Simulation summary

Calculations on rhombohedral GeTe(11-20)/hexagonal MoSe2(0001) with r2SCAN+rVV10 with HSE06 band edges yield a conduction band offset ΔEc (positive if lower in MoSe2) of -0.104 eV. With r2SCAN+rVV10 with HSE06 band edges, we obtain for emplectite BiCuS2(001)/P-AuBr(001) a conduction band offset ΔEc (positive if lower in AuBr) of -1.39 eV. With r2SCAN+rVV10, we obtain for cubic AlAs(110)/cubic Si(110) (remark: this method missed its lab check) a conduction band offset ΔEc (positive if lower in Si) of 0.35 eV. With r2SCAN+rVV10 with HSE06 band edges, we obtain for emplectite BiCuS2(001)/rhombohedral Sr2NI(10-14) a conduction band offset ΔEc (positive if lower in Sr2NI) of -1.64 eV.